Simulation summary

r2SCAN+rVV10 run on NbAgK2S4 in Fddd, no. 70 finished: cell volume V = 1754 Å³, number of formula units Z = 8, volume per atom = 27.41 Å³
DFT-r2SCAN run on Zn3Mg6Ca in P63mc, no. 186 finished: unit-cell volume = 441.8 Å³, number of formula units Z = 2
DFT-r2SCAN run on Zn2CdO3 in Cc, no. 9 finished: unit cell volume = 314.4 Å³, number of atoms in the cell = 24
HISS run on InPtMg in F-43m, no. 216 finished: unit cell volume (Z = 4) = 252.6 Å³
DFT-r2SCAN run on Ni10SrP6 in Cmce, no. 64 finished: unit cell volume (Z = 4) = 883.3 Å³
DFT-r2SCAN run on MnCoP2O7 in C2, no. 5 finished: cell volume = 243.3 Å³, number of formula units Z = 2, volume per atom = 11.06 Å³
DFT-HSE06 run on wurtzite CdO in P63mc, no. 186 finished: conventional cell volume = 65.24 Å³, number of atoms in the cell = 4, volume per atom = 16.31 Å³
PET-OMat-S (machine-learned potential) run on InPt4Sr in F-43m, no. 216 finished: unit cell volume (24 atoms) = 464.5 Å³
RPBE run on Fe3Ge in Fm-3m finished: unit cell volume = 193.8 Å³, number of atoms in the cell = 16
DFT-PBEsol run on Cd6S3Se2Te in Cm, no. 8 finished: volume of the unit cell = 656.8 Å³, number of formula units Z = 2
DFT-r2SCAN run on AlSc3N4 in P4/mmm, no. 123 finished: volume of the conventional unit cell = 85.76 Å³, number of formula units Z = 1
DFT-r2SCAN run on AlLaGe in I41md, no. 109 finished: unit cell volume (Z = 4) = 282.8 Å³
DFT-r2SCAN run on ZnCd2MgS4 in P3m1, no. 156 finished: cell volume = 185.9 Å³, number of formula units Z = 1, volume per atom = 23.24 Å³
DFT-r2SCAN run on Ag5F4I in I4/m finished: cell volume V = 343.9 Å³, number of formula units Z = 2, volume per atom = 17.20 Å³
DFT-HSE06 run on CuNi4 in C2/m, no. 12 (remark: doubtful: the cell isn't fully relaxed) finished: unit cell volume = 116.9 Å³, number of atoms in the cell = 10
DFT-r2SCAN run on Zn5In2Te4Se4 in C2 finished: volume of the conventional unit cell = 839.7 Å³, number of atoms in the cell = 30, volume per atom = 27.99 Å³
MACE-MPA-0 (machine-learned potential) run on Mg2Ge in P-62m, no. 189 finished: unit cell volume = 180.0 Å³, number of formula units Z = 3
DFT-PBEsol run on Cu2HfGa in P63/mmc finished: volume of the conventional unit cell (Z = 2) = 117.0 Å³, volume per atom = 14.63 Å³
DFT-r2SCAN run on Cu2SiO4 in I-42d, no. 122 finished: conventional cell volume (Z = 4) = 314.8 Å³, volume per atom = 11.24 Å³
DFT-r2SCAN run on AlPt2Ti in P4/mmm, no. 123 finished: volume of the unit cell (Z = 1) = 59.08 Å³
DFT-PBEsol run on GaIn2P2As in Imm2, no. 44 finished: unit cell volume (12 atoms) = 292.8 Å³
MS-PBEl run on Al2AuZr in P4/mmm, no. 123 finished: volume of the unit cell (4 atoms) = 69.44 Å³
DFT-r2SCAN run on GaCo4 in I4/m, no. 87 (remark: doubtful) finished: unit cell volume = 114.6 Å³, number of atoms in the cell = 10
DFT-r2SCAN run on WAg2S4 in I-42m, no. 121 finished: unit cell volume (14 atoms) = 357.3 Å³
DFT-r2SCAN run on BaPt2Ga2 in P4/nmm finished: cell volume V = 210.3 Å³, number of formula units Z = 2
DFT-r2SCAN run on TiV2Ni4Pd3 in Cm finished: volume of the conventional unit cell (20 atoms) = 255.4 Å³
MACE-MPA-0 (machine-learned potential) run on InKSe in Cmcm, no. 63 finished: conventional cell volume = 396.0 Å³, number of formula units Z = 4, volume per atom = 33.00 Å³
DFT-HSE06 run on Ag3AsSe4 in P-43m, no. 215 finished: cell volume V = 212.8 Å³, number of formula units Z = 1
DFT-r2SCAN run on Zn5Ag4La2 in Fmmm, no. 69 finished: volume of the conventional unit cell (Z = 4) = 891.4 Å³
DFT (LDA) run on AlAu2Zr in P63/mmc, no. 194 finished: unit cell volume = 142.5 Å³, number of formula units Z = 2
r2SCAN+D3(BJ)-ATM run on BaPdLiZn in R3m finished: volume of the unit cell (hexagonal axes, 12 atoms) = 288.0 Å³
DFT (LDA) run on ZnHg5Se5Te in Pmm2, no. 25 finished: unit cell volume = 338.2 Å³, number of formula units Z = 1, volume per atom = 28.18 Å³